With r2SCAN, we obtain for V3Rh2Ir in Cmmm an energy above hull of 40 meV/atom, a cohesive energy of 5.80 eV/atom, a states at Fermi level of 0.85 per eV per atom, an unenhanced Sommerfeld coefficient of 12.06 mJ/(mol K²), a density of 11.2 g/cm³ and a formation energy with spin-orbit coupling of -0.465 eV/atom.

Calculations on La2Rh6B in Fm-3m with r2SCAN yield an energy above hull of 34 meV/atom, a cohesive energy of 5.81 eV/atom, a states at Fermi level of 0.81 per eV per atom, an unenhanced Sommerfeld coefficient of 17.28 mJ/(mol K²) and a density of 10.33 g/cm³.

With r2SCAN, we obtain for orthorhombic Y₈Ru₃Au₂ in No. 65 an energy above hull of 66 meV/atom, a cohesive energy of 4.98 eV/atom, a states at Fermi level of 0.68 per eV per atom, an unenhanced Sommerfeld coefficient of 20.9 mJ/(mol K²), a density of 7.09 g/cm³ and a formation energy with spin-orbit coupling of -0.480 eV/atom.

With PBEsol+DMFT, we obtain for trigonal V₃CrAl₂C₂ in No. 156 an electronic heat capacity coefficient γ of 14.720 mJ/(mol K²).

Calculations on Co8Zn in I4/mmm with r2SCAN yield an energy above hull of 32 meV/atom, a cohesive energy of 4.35 eV/atom, a states at Fermi level of 0.60 per eV per atom, an unenhanced Sommerfeld coefficient of 12.69 mJ/(mol K²) and a density of 8.96 g/cm³.

Calculations on Ca6Mg2O in Fm-3m with r2SCAN yield a lowest optical phonon at the zone centre (negative if imaginary) of 44.88 cm⁻¹, a mean linear thermal expansion coefficient at 300 K of 19.23 10⁻⁶/K, a mean Grüneisen parameter at 300 K of 1.276, a heat capacity at constant pressure at 300 K of 223.11 J/(mol K) and an entropy at 298.15 K of 315.45 J/(mol K).

With PBEsol+DMFT, we obtain for tetragonal TiAgZn₂ in No. 123 an electronic heat capacity coefficient γ of 10.260 mJ/(mol K²).

Calculations on rhombohedral Cs₂HgNp₃S₈ in No. 160 with r2SCAN+rVV10 yield an energy above hull of 186 meV/atom, a cohesive energy of 4.37 eV/atom, a states at Fermi level of 0.16 per eV per atom, an unenhanced Sommerfeld coefficient of 5.5 mJ/(mol K²), a density of 5.15 g/cm³ and a formation energy with spin-orbit coupling of -1.399 eV/atom.

Calculations on tetragonal Mg₃Pt₁₂Bi in No. 123 with r2SCAN yield an energy above hull of 24 meV/atom, a cohesive energy of 5.21 eV/atom, a states at Fermi level of 0.74 per eV per atom, an unenhanced Sommerfeld coefficient of 28.0 mJ/(mol K²), a density of 17.28 g/cm³ and a formation energy with spin-orbit coupling of -0.437 eV/atom.

With r2SCAN, we obtain for TiTc in Pm-3m an isochoric heat capacity (50 K) of 7.6 J/(mol K), an isochoric heat capacity (100 K) of 25.8 J/(mol K), an isochoric heat capacity (200 K) of 41.4 J/(mol K), an isochoric heat capacity (298 K) of 45.8 J/(mol K), an isochoric heat capacity (600 K) of 48.8 J/(mol K) and an isochoric heat capacity (1000 K) of 49.4 J/(mol K).

Calculations on orthorhombic La₂PtCuSi₄ in No. 38 with r2SCAN yield an energy above hull of 11 meV/atom, a cohesive energy of 5.38 eV/atom, a states at Fermi level of 0.24 per eV per atom, an unenhanced Sommerfeld coefficient of 4.48 mJ/(mol K²), a density of 7.00 g/cm³ and a formation energy with spin-orbit coupling of -0.869 eV/atom.

With PBEsol+DMFT, we obtain for Rh3AsP in I212121 (+1.6% biaxial strain in the (100) plane) an electronic heat capacity coefficient γ of 5.975 mJ/(mol K²).

Calculations on orthorhombic CoPt₃O₆ in No. 65 with harmonic phonons (r2SCAN, with PBEsol+U's Born charges) yield a ratio of the lowest phonon gap's upper edge to its lower (1 if there is no gap) by r2SCAN of 1.06, a zero-point energy by r2SCAN of 73.1 meV per atom, a vibrational entropy at 298 K by r2SCAN of 181 J/(mol K) and a harmonic heat capacity at 298 K by r2SCAN of 181 J/(mol K).

With r2SCAN, we obtain for monoclinic Ti₂V₂C₃ in No. 12 an energy above hull of 0.0 meV/atom, a cohesive energy of 6.75 eV/atom, a states at Fermi level of 0.38 per eV per atom, an unenhanced Sommerfeld coefficient of 6.23 mJ/(mol K²) and a density of 5.14 g/cm³.

With PBEsol+DMFT, we obtain for Zr2TiAg3 in P4/mmm (on the lattice of Zr2TiZn3) an electronic heat capacity coefficient γ of 30.114 mJ/(mol K²).

Calculations on cubic RhPTe in No. 198 with PET-OMAD-S (machine-learned potential) yield a lowest optical phonon at the zone centre (negative if imaginary) of 103.4 cm⁻¹, a mean linear thermal expansion coefficient at 300 K of 7.117 10⁻⁶/K, a mean Grüneisen parameter at 300 K of 1.432, a heat capacity at constant pressure at 300 K of 68.40 J/(mol K) and an entropy at 298.15 K of 83.13 J/(mol K).